First-principles data

PBE+U run on CdFeCoF6 (C2/c) finished: unit cell volume (Z = 4) = 489.2 Å³
PET-OMat-S (machine-learned potential) run on ordered SrMg0.25Zn0.75Ge (Imm2) finished: unit cell volume (24 atoms) = 618.2 Å³
DFT-LDA run on CuScSe2 (C2/m) finished: unit cell volume (16 atoms) = 307.3 Å³
EAM (force field) run on W2Mo5 (I4/mmm) finished: unit cell volume = 220.8 Å³, number of formula units Z = 2